DFT results

LaMg2Cu9 [P63/mmc] was studied in r2SCAN, where its phonon energy below which half of the resistivity at 77 K lies equals 12 meV.

K3CrP2O8 [C2/m, #12] was studied in r2SCAN+U, where its largest spin moment within a sphere equals 2.46 μB.

IrCuCaO5 [P1, #1] was studied in r2SCAN, where its volume equals 12.0 Å³ per atom.

a Fm-3m TiN(100)/P6_3/m AcBr3(10-11) stack was studied in r2SCAN+rVV10 with HSE06 band edges (remark: this method failed a lab check: a barrier's change between two metals on one substrate), where its electron barrier equals 0.665 eV and its hole barrier equals 4.26 eV.

Ni3Ta4 [P6/mmm, #191] was studied in SCAN, where its density of states within about 0.2 eV of the Fermi level equals 0.863 states/eV per atom.

β-ZrSi [Cmcm] was studied in r2SCAN, where its resistivity at 300 K equals 13.0 μΩ cm. In experiments on ZrSi (B27, Pnma), the resistivity is 49.4 μΩ cm.

Within r2SCAN, MgCuCeS3 [P2_1/m, #11] is found to have an electron density of states mass of 0.45 m_e, an effective density of conduction states at 300 K of 7.5e+18 per cm³, a distance to the next conduction band of its spin of 0.24 eV, a distance to the conduction bottom of the other spin of 0.22 eV, a hole mass of 10 m_e and a hole density of states mass of 8.2 m_e.

TaBaLiS4 [P2_1/m, #11] was studied in r2SCAN+rVV10, where its energy above hull equals 89 meV/atom, its cohesive energy equals 5.08 eV/atom, its density equals 4.21 g/cm³ and its formation energy with spin-orbit coupling equals -1.576 eV/atom.

Pu2LiRb3O6 [C2/m, #12] was studied in r2SCAN+U, where its mean Bader charge (Rb) equals 0.82 e, its mean Bader charge (Li) equals 0.91 e, its mean Bader charge (Pu) equals 2.36 e and its mean Bader charge (O) equals -1.35 e.

Within r2SCAN+U, Lu2CuB4O10 [P21/c] is found to have a net magnetic moment of 0.06 μB per atom.

InPt3 [I4/mmm, #139] was studied in r2SCAN, where its colour CIELAB (L*) equals 84, its colour CIELAB (a*) equals 1, its colour CIELAB (b*) equals 5 and its colour CIELAB (C*) equals 5.

BiCa6Sb3 [Cmc2_1, #36] was studied in r2SCAN+rVV10, where its gap slope with pressure equals 2.7 meV/GPa, its theoretical gap slope with log volume equals -0.08 eV, its theoretical least direct gap slope with log volume equals 0.31 eV and its hydrostatic bulk modulus equals 30.3 GPa.

Within r2SCAN, RuTi3 [Immm, #71] is found to have a wavelength (dip in reflectance) of 400 nm and a reflectance (dip in reflectance) of 51 %.

Within r2SCAN, Sn4CuNi3Ca2 [P-4m2, #115] is found to have a width of hyperbolic range of 0.00 eV and a mean interband ε2 from 800 to 2500 nm of 29.

NbKCs2Te4 [I-42m, #121] was studied in r2SCAN+rVV10, where its mean electron effective mass equals 0.90 electron masses.

Within DD-RSH-CAM, SnMoO4 [P2_13, #198] is found to have a theoretical band gap of 5.39 eV.

GaZn2Ru [P2_1/m, #11] was studied in r2SCAN, where its formation energy equals -0.22 eV per atom.

Within vdW-DF3-opt2, Al3Mo5 [I4/mcm, #140] is found to have a theoretical band gap of 0.00 eV.

RuRhSrO6 [P312, #149] (300 K) was studied in r2SCAN, where its median free path (heat carriers) equals 16 nm, its median speed (heat carriers) equals 2.6 km/s and its median lifetime (heat carriers) equals 6.7 ps.

Within r2SCAN, a (110)-oriented surface of famatinite-type Cu3SbSe4 is found to have a surface energy of 0.31 J/m².

Within HSE06, interstitial Ni in amorphous HfSiO4 (mean over sites) (remark: this method missed its lab check; a learned potential made the glass) is found to have a vertical level above valence band (charge +2 to +1) of 4.49 eV, a vertical level below conduction band (charge +2 to +1) of 1.45 eV, a vertical level above valence band (charge +1 to +2) of 1.35 eV, a vertical level below conduction band (charge +1 to +2) of 4.59 eV, a vertical level above valence band (charge 0 to +1) of 2.96 eV and a vertical level below conduction band (charge 0 to +1) of 2.98 eV.

Within r2SCAN, Nb3Sc11O24 [P1, #1] is found to have a mean Bader charge (Sc) of 2.12 e, a mean Bader charge (Nb) of 2.88 e and a mean Bader charge (O) of -1.33 e.

Within r2SCAN+U+rVV10, VTl2Br4 [Pbam, #55] is found to have a nearest neighbours (V–Br) of 2.63 Å and a nearest neighbours (Tl–Br) of 3.22 Å.

Fe_Ba in tetragonal TiBaO3 [P4mm, #99] was studied in r2SCAN with HSE06 band edges (remark: By its imaginary polar vibration the perfect crystal would distort at 0 K, and these numbers are for the undistorted form), where its zero phonon line (hole capture at charge 0) equals 2.20 eV, its relaxation energy (hole capture at charge 0) equals 1.69 eV, its mean phonon energy (hole capture at charge 0) equals 40 meV, its lower bound on the Huang Rhys factor (hole capture at charge 0) equals 42.0 and its classical barrier to nonradiative capture (hole capture at charge 0) equals 0.04 eV.

Within vdW-DF-cx, Pt4WHf [Pmmm, #47] is found to have a formation energy of -0.68 eV per atom.

Within HISS, PbRaSe2 [R-3m, #166] is found to have a theoretical smallest direct gap of 2.430 eV.

Within r2SCAN + spin-orbit coupling, p-type carriers in Ba4Si2Te5Se3 [P1, #1] is found to have a Seebeck coefficient at 900 K (doping 1e+18 per cm³) of 629 μV/K, a Seebeck coefficient at 900 K (doping 1e+19 per cm³) of 432 μV/K, a Seebeck coefficient at 900 K (doping 1e+20 per cm³) of 241 μV/K and a Seebeck coefficient at 900 K (doping 1e+21 per cm³) of 83 μV/K.

AuV2TiN [P4/mmm, #123] was studied in r2SCAN, where its volume equals 13.2 Å³ per atom.

SnPd2Se3 [P-3m1, #164] was studied in r2SCAN, where its absorption of a small sphere in water (400 to 700 nm) equals 17 μm²/μm³ and its absorption of a small sphere in water (700 to 1350 nm) equals 6.3 μm²/μm³.

Within HSE06, Sm2MnIr2 [C2/m] is found to have a theoretical band gap of 0.00 eV.

Sr4PdTi3O12 [P-1] was studied in r2SCAN + spin-orbit coupling (remark: The undoped crystal's own electrons and holes change the coefficient by 10 μV/K or more up to 10¹⁹ per cm³ at 900 K, and the second set's often at heavier doping and lower temperature too. Those values hang on the gap, and on giving electrons and holes the same relaxation time. r2SCAN usually makes a gap too narrow), where its undoped Seebeck coefficient (best conducting, 600 K) equals -794 μV/K, its undoped Seebeck coefficient (best conducting, 900 K) equals -539 μV/K, its undoped Seebeck coefficient (second, 600 K) equals -795 μV/K, its undoped Seebeck coefficient (second, 900 K) equals -539 μV/K and its undoped Seebeck coefficient (third, 900 K) equals -329 μV/K.

Within SevenNet-l3i5 (machine-learned potential), AlCu5AgRh [Pmm2, #25] ([010], [001] shear strain component = +1.12%) is found to have an energy relative to the unstrained cell of 0.221 meV/atom and a shear stress of 0.473 GPa.